Crystal	Space group	Method	Remark	Result
HfB	Cmcm	GGA-PBEsol	-	conventional cell volume (8 atoms) 101.3 Å³; volume per atom 12.66 Å³
CsMo3Te6	P-1	r²SCAN	-	conventional cell volume (20 atoms) 667.8 Å³
Ba2Si	Pnma	GGA-PBE	-	conventional cell volume (Z = 4) 462.5 Å³
MnGe7SeTe7	Cm	PET-OMat-S (machine-learned potential)	-	conventional cell volume (Z = 2) 870.6 Å³; volume per atom 27.21 Å³
HfGa2	P6/mmm	r2SCAN+SOC	-	conventional cell volume 51.61 Å³; number of formula units Z 1; volume per atom 17.20 Å³
Pb4(BO3)2(SO4)	P21/c	revTPSS	-	conventional cell volume (68 atoms) 1011 Å³; volume per atom 14.87 Å³
Pb2CN2Br2	C2/m	r²SCAN	-	conventional cell volume 328.3 Å³; number of formula units Z 2
YPaZr2O8	I-4	r²SCAN	-	conventional cell volume 293.3 Å³; number of formula units Z 2
CrAl3	I4/mmm	HISS	not the ground state; doubtful	conventional cell volume (Z = 2) 122.1 Å³
MgHg4S3Se2	F222	r²SCAN	-	conventional cell volume 1073 Å³; number of atoms in the cell 40
ScRhNiZn	F-43m	PET-OMat-S (machine-learned potential)	-	conventional cell volume 232.1 Å³; number of formula units Z 4
Ba2LaPN4	P21/m	r²SCAN	-	conventional cell volume 302.1 Å³; number of atoms in the cell 16
In3Ni2	Immm	GGA-PBEsol	-	conventional cell volume 177.2 Å³; number of formula units Z 2
γ-MoC	P-6m2	OFR2	-	conventional cell volume (Z = 1) 20.64 Å³
Cs2Al2SO3	R-3m	GGA-PBE	-	conventional cell volume (hexagonal axes) 502.9 Å³; number of formula units Z 3; volume per atom 20.95 Å³
Ta4Mn5CoAl2	Amm2	r²SCAN	-	conventional cell volume (24 atoms) 339.1 Å³
TeI2	P42/mnm	MACE-MPA-0+D3(BJ) (machine-learned potential)	-	conventional cell volume (6 atoms) 284.1 Å³
Li2SrSnSe4	I-42m	r²SCAN	-	conventional cell volume (16 atoms) 411.8 Å³; volume per atom 25.74 Å³
MnNb2O6	P42/mnm	CHGNet 0.3.0 (machine-learned potential)	-	conventional cell volume (18 atoms) 221.5 Å³
Ti2IrNi	Fm-3m	GGA-PBEsol	-	conventional cell volume (16 atoms) 222.8 Å³
ZnMgSe2	Pmc21	r²SCAN	-	conventional cell volume (8 atoms) 195.8 Å³; volume per atom 24.47 Å³
Ta3VB8	P6/mmm	r²SCAN	-	conventional cell volume 105.4 Å³; number of atoms in the cell 12; volume per atom 8.780 Å³
NiIn2S4	C2/m	BEEF-vdW	-	conventional cell volume 334.9 Å³; number of atoms in the cell 14; volume per atom 23.92 Å³
Al2Sn4O11	P-1	r2SCAN+D3(BJ)	-	conventional cell volume (17 atoms) 210.3 Å³